Calculated properties

At the r2SCAN + SOC level, holes in Ga(IO3)3 in P63 (remark: The holes are so heavy that they may hop rather than move in bands, which the calculation assumes) shows a maximum S²σ/τ at 300 K of 7.8 ×10¹⁰ W/(m K² s), a maximum S²σ/τ at 600 K of 10 ×10¹⁰ W/(m K² s) and a maximum S²σ/τ at 900 K of 11 ×10¹⁰ W/(m K² s).

At the r2SCAN+rVV10 shifted to the HSE06 gap level, Fr2GeCl4 in I4/mmm shows a calculated absorption onset energy minus bandgap of 0.00 eV, an energy at which direct absorption first reaches 10 per micrometre of 2.29 eV, a coefficient of direct absorption for 589 nm light of 0.00 per μm and an ideal solar conversion efficiency of a 0.5 micron thick PV cell without phonon-assisted absorption of 18.5 %.